Computed values

| crystal | symmetry | theory | result |
|---|---|---|---|
| Ni12Yb2P7 | P-6 | BLYP | unit cell volume (21 atoms) 277.2 Å³ |
| PbBi2CuO6 | R3 | MACE-MPA-0 (machine-learned potential) | unit-cell volume (hexagonal axes) 877.5 Å³; number of atoms in the cell 60; volume per atom 14.62 Å³ |
| W8V | I4/mmm | GGA-PBEsol | unit-cell volume 277.5 Å³; number of atoms in the cell 18; volume per atom 15.41 Å³ |
| NiAs-type NiTe | - | r²SCAN | unit cell volume (Z = 2) 73.96 Å³; volume per atom 18.49 Å³ |
| Pb3As2 | R-3m | vdW-DF3-opt2 | unit cell volume (hexagonal axes, 15 atoms) 436.8 Å³ |
| MgGa2SiAs4 | I-42m | r²SCAN | unit cell volume 369.8 Å³; number of formula units Z 2 |
| TaRuCa2O6 | I4/m | MACE-MPA-0 (machine-learned potential) | cell volume (20 atoms) 245.8 Å³; volume per atom 12.29 Å³ |
| Cr3Ti2TaP3 | Amm2 | HSE | unit cell volume 226.5 Å³; number of atoms in the cell 18; volume per atom 12.59 Å³ |
| hexagonal ZnS | - | r²SCAN | cell volume V (4 atoms) 78.35 Å³ |
| AlIn2N3 | Cmc21 | PET-MAD-S 1.6 (machine-learned potential) | cell volume V (24 atoms) 326.9 Å³ |
| FeZr6Te2 | P-62m | GGA-PBEsol | cell volume V (9 atoms) 184.4 Å³ |
| LiFeAs | I-4m2 | r²SCAN | volume of the unit cell (Z = 2) 98.22 Å³; volume per atom 16.37 Å³ |